Formula & Space group & Case & Functional & Remark & Result \\
\hline
monoclinic ordered Mg₀.₅Cd₀.₅S₀.₇₅Se₀.₂₅ & C2 & - & PET-OMat-S (machine-learned potential) & - & Voigt–Reuss–Hill shear modulus 17.56 GPa; isotropic Young's modulus in the Voigt–Reuss–Hill (VRH) scheme 47.27 GPa; highest phonon frequency at q = 0 for the cell used in the calculation 327.7 1/cm; ΔE relative to the Amm2 configuration 0.250 meV per atom; VRH Poisson's ratio 0.346; longitudinal wave velocity of the polycrystalline aggregate 4.517 km s⁻¹ \\
tetragonal ordered TaIn₀.₅Al₀.₅ & I4̄m2 & - & WC & - & cell volume per atom 18 A^3/atom \\
monoclinic YAu₃Si₂(001) & C2/m & outermost layer Au, subsurface Au and Si & r2SCAN & - & work function 4.5 eV \\
tetragonal BiInF₄ & I4₁/amd & - & r2SCAN & - & shortest Bi–F bond length 2.41 Å; shortest In–F bond length 2.74 Å \\
La2Sc2O5 & Imma & - & r2SCAN & - & ħω_p 0.44 eV; r.m.s. Fermi speed 1.95 ×10⁵ m/s; λ × ρ_0 552 ×10⁻¹⁶ Ω m²; min. plasma freq. 0.08 eV; ω_p,max 0.54 eV; figure of merit ρλ along the optimal transport axis 350 ×10⁻¹⁶ Ω m² \\
orthorhombic Na₂S₅ & Pnma & at 300 K & r2SCAN & - & median mean free path (MFP) of heat-conducting phonons 9.2 nm; median v_g of heat-carrying phonons 2.0 km s⁻¹; median heat-carrier lifetime 4.1 ps \\
Sr2GaBi4 & I4/mmm & - & r2SCAN+rVV10 & - & bandwidth of hyperbolic dispersion 0.22 eV; absorptive part ε_2 of the interband dielectric function averaged from 800 to 2500 nm 27 \\
melt-quenched amorphous TiO₂–PbO (61 mol% TiO₂, 39 mol% PbO) & - & - & r2SCAN+rVV10 & a learned potential made the glass & dens. 6.033 g/cm^3; modulus of elasticity 60.6 GPa; average number of nearest neighbors per cation 5.55; average distance between bonded atoms 2.172 Å; ΔE_f -2.72 eV atom⁻¹ \\
Ga₂O₃ & - & P diffusing interstitially, β-phase, charge state +3 & r2SCAN & this method missed its lab check & migration energy E_m parallel to [0 1 0] 1.97 eV \\
trigonal ordered ZnS₀.₃₇₅Se₀.₃₇₅Te₀.₂₅ & P3m1 & Sb_Te (site 1 of 2), 1 in 6 & r2SCAN+D3(BJ)-ATM & - & energy of substitution 1.4 eV \\
CaZn2Ti2O7 & Imm2 & - & r2SCAN & - & highest phonon frequency ω_max 846 1/cm; frequency of the uppermost LO branch as q → 0 833 1/cm; arithmetic mean of the phonon frequencies 355 1/cm; Debye temperature from the first moment of the phonon density of states 681 K; widest gap in the phonon density of states 0 1/cm; vibrational energy at 0 K 66.0 meV per atom \\
C15H13Cl4N3Zn & Imm2 & - & r2SCAN+rVV10 & - & electron m* (∥ b) 0.93 m_0; electron effective mass along c 1.3 m_0; electron mass parallel to the a-axis 2.9 m_0 \\
Fm-3m CaS(100) on I4/mmm Sr3Ti2O7(001) & - & - & r2SCAN+rVV10 with HSE06 band edges & - & barrier height for holes going from CaS to Sr₃Ti₂O₇ 1.49 eV; barrier height for electrons going from Sr₃Ti₂O₇ to CaS 1.43 eV \\
tetragonal PdAgAu₂ & P4/mmm & - & r2SCAN & - & ε_2 at 3 eV excluding the intraband (Drude) term 12; ε_2 at 5 eV excluding the intraband (Drude) term 4.8 \\
wurtzite GaN & - & V_Ga-Be_Ga pair & r2SCAN & Be_Ga–v_Ga can rearrange into a lower defect & double acceptor level (2−/−) above E_v 1.26 eV; triple acceptor level (3−/2−) above E_v 1.67 eV \\
monoclinic Cs₃InS₃ & C2/m & - & r2SCAN+rVV10 & - & hole effective mass m_h* at 12° to the [101] axis 4.9 m_0; hole effective mass m_h* at 19° to the [101̄] axis 7.9 m_0; hole effective mass along the b axis 21 m_0 \\
KNbTe2 & P-6m2 & - & r2SCAN+rVV10 & - & cell volume per atom 28 A^3/atom \\
ilmenite-type MgTiO₃ & - & Al_Ti & r2SCAN with HSE06 band edges & - & number of unpaired spins in charge state +2 1; number of unpaired spins in charge state +1 0.00; number of unpaired spins in charge state 0 1; number of unpaired spins in charge state -1 0.00 \\
Co3Ni5 & P4/mmm & - & PET-OMat-S (machine-learned potential) & - & Voigt–Reuss–Hill shear modulus 97.68 GPa; isotropic Young's modulus in the Voigt–Reuss–Hill (VRH) scheme 250.9 GPa; c11 365.6 GPa; c12 72.78 GPa; c13 148.9 GPa; c33 274.9 GPa \\
monoclinic AgZnGaS₃ & Cm & - & r2SCAN & - & α_a (300 K) 7.9 ppm/K; thermal expansion coefficient along the b axis at 300 K 5.8 ppm/K; c-axis CTE at 300 K 10.1 ppm/K \\
tetragonal Ba₈Bi₄O₃ & I4/mmm & - & r2SCAN+rVV10 & - & 450 nm reflectance 26 %; 550 nm reflectance 27 %; 633 nm reflectance 21 %; 650 nm reflectance 20 % \\
tetragonal Co₄ZnGa₃ & P4/mmm & - & r2SCAN & - & modulus of rigidity (G) 94.4 GPa; modulus of elasticity 236 GPa; Poisson's ratio σ 0.25; crystallographic density D_x 9.05 g/cm^3; bulk modulus B 156 GPa; universal elastic anisotropy index 0.62 \\
Cu3Ni2W2S11 & P3 & - & r2SCAN+rVV10 & - & enthalpy of formation -0.5 eV atom⁻¹ \\
rhombohedral GaScO₃ & R3c & - & evGW0@PBEsol & - & computed smallest direct gap 5.915 eV \\